{"formula": "Sc₃Pd₅", "sg": "Cmmm, #65", "xc": "r2SCAN meta-GGA", "colour CIELAB (L*)": 75, "colour CIELAB (a*)": -1, "colour CIELAB (b*)": 4, "colour CIELAB (C*)": 4}
{"formula": "simple cubic elemental bismuth", "xc": "r2SCAN+rVV10", "colour CIELAB (L*)": 99, "colour CIELAB (a*)": 0.00, "colour CIELAB (b*)": 0.00, "colour CIELAB (C*)": 0.00}
{"formula": "SrCa2Ga3", "sg": "Cmmm", "xc": "r2SCAN meta-GGA", "colour CIELAB (L*)": 83, "colour CIELAB (a*)": 7, "colour CIELAB (b*)": 7, "colour CIELAB (C*)": 10}
{"formula": "Ba₂RhN", "sg": "P4/mmm, #123", "xc": "r2SCAN+rVV10", "colour CIELAB (L*)": 76, "colour CIELAB (a*)": -2, "colour CIELAB (b*)": 11, "colour CIELAB (C*)": 12}
{"formula": "LaPdCu₄", "sg": "F4̄3m, #216", "xc": "r2SCAN meta-GGA", "colour CIELAB (L*)": 79, "colour CIELAB (a*)": -3, "colour CIELAB (b*)": 4, "colour CIELAB (C*)": 5}
{"formula": "GaAlBi₂", "sg": "R3m, #160", "xc": "r2SCAN+rVV10", "colour CIELAB (L*)": 70, "colour CIELAB (a*)": 3, "colour CIELAB (b*)": 2, "colour CIELAB (C*)": 3}
{"formula": "Zr₄AlC₂Bi", "sg": "P6̄m2, #187", "xc": "r2SCAN meta-GGA", "colour CIELAB (L*)": 76, "colour CIELAB (a*)": -2, "colour CIELAB (b*)": 10, "colour CIELAB (C*)": 11}
{"formula": "NiIr₈", "sg": "I4/mmm, #139", "xc": "r2SCAN meta-GGA", "colour CIELAB (L*)": 90, "colour CIELAB (a*)": -1, "colour CIELAB (b*)": 2, "colour CIELAB (C*)": 2}
{"formula": "Ca₄PdAg", "sg": "C2/c, #15", "xc": "r2SCAN meta-GGA", "colour CIELAB (L*)": 88, "colour CIELAB (a*)": -5, "colour CIELAB (b*)": 16, "colour CIELAB (C*)": 16}
{"formula": "La₄S₇", "sg": "I4̄2m, #121", "xc": "r2SCAN meta-GGA", "colour CIELAB (L*)": 47, "colour CIELAB (a*)": -2, "colour CIELAB (b*)": -10, "colour CIELAB (C*)": 10}
{"formula": "Y3PtAg2In3", "sg": "P-62m", "xc": "r2SCAN meta-GGA", "colour CIELAB (L*)": 76, "colour CIELAB (a*)": 2, "colour CIELAB (b*)": 4, "colour CIELAB (C*)": 4}
{"formula": "Pd₁₂CuIn₃", "sg": "P4/mmm, #123", "xc": "r2SCAN meta-GGA", "colour CIELAB (L*)": 82, "colour CIELAB (a*)": 0.00, "colour CIELAB (b*)": 3, "colour CIELAB (C*)": 3}
{"formula": "Mg₂Ni", "sg": "I4/mmm, #139", "xc": "r2SCAN meta-GGA", "colour CIELAB (L*)": 80, "colour CIELAB (a*)": 1, "colour CIELAB (b*)": -2, "colour CIELAB (C*)": 2}
{"formula": "Ni5Si3", "sg": "Cmmm", "xc": "r2SCAN meta-GGA", "colour CIELAB (L*)": 75, "colour CIELAB (a*)": 0.00, "colour CIELAB (b*)": 5, "colour CIELAB (C*)": 5}
{"formula": "ScPd₂Al", "sg": "P4/mmm, #123", "xc": "r2SCAN meta-GGA", "colour CIELAB (L*)": 73, "colour CIELAB (a*)": 8, "colour CIELAB (b*)": 12, "colour CIELAB (C*)": 14}
{"formula": "Sc₄Rh₂CuZn", "sg": "R3̄m, #166", "xc": "r2SCAN meta-GGA", "colour CIELAB (L*)": 67, "colour CIELAB (a*)": 4, "colour CIELAB (b*)": 3, "colour CIELAB (C*)": 5}
{"formula": "Ni₂ZnAl₂", "sg": "P4/mbm, #127", "xc": "r2SCAN meta-GGA", "colour CIELAB (L*)": 81, "colour CIELAB (a*)": 0.00, "colour CIELAB (b*)": 3, "colour CIELAB (C*)": 3}
{"formula": "YPtIn", "sg": "P6̄2m, #189", "xc": "r2SCAN meta-GGA", "colour CIELAB (L*)": 76, "colour CIELAB (a*)": -1, "colour CIELAB (b*)": -1, "colour CIELAB (C*)": 1}
{"formula": "MnCoRuGa", "sg": "F4̄3m, #216", "xc": "r2SCAN meta-GGA", "colour CIELAB (L*)": 78, "colour CIELAB (a*)": 1, "colour CIELAB (b*)": 0.00, "colour CIELAB (C*)": 1}
{"formula": "ZrPdCuAl", "sg": "P6̄m2, #187", "xc": "r2SCAN meta-GGA", "colour CIELAB (L*)": 74, "colour CIELAB (a*)": -1, "colour CIELAB (b*)": 1, "colour CIELAB (C*)": 2}
{"formula": "AgGa7Al3", "sg": "P3m1", "xc": "r2SCAN meta-GGA", "colour CIELAB (L*)": 93, "colour CIELAB (a*)": 0.00, "colour CIELAB (b*)": -1, "colour CIELAB (C*)": 1}
{"formula": "Zr6PdPt", "sg": "I4/mmm", "xc": "r2SCAN meta-GGA", "colour CIELAB (L*)": 83, "colour CIELAB (a*)": 0.00, "colour CIELAB (b*)": 7, "colour CIELAB (C*)": 7}
{"formula": "Hf3InB", "sg": "Pm-3m", "xc": "r2SCAN meta-GGA", "colour CIELAB (L*)": 74, "colour CIELAB (a*)": 4, "colour CIELAB (b*)": -8, "colour CIELAB (C*)": 9}
{"formula": "NbW2Mo3", "sg": "Cmmm", "xc": "r2SCAN meta-GGA", "colour CIELAB (L*)": 81, "colour CIELAB (a*)": 2, "colour CIELAB (b*)": 0.00, "colour CIELAB (C*)": 2}